{"formula": "trigonal SnSb2", "sg": "P-3m1", "xc": "r2SCAN+rVV10", "plasma frequency along a [eV]": 9.89, "plasma frequency along b [eV]": 9.89, "plasma frequency along c [eV]": 10.04, "highest plasma frequency of any direction [eV]": 10.04}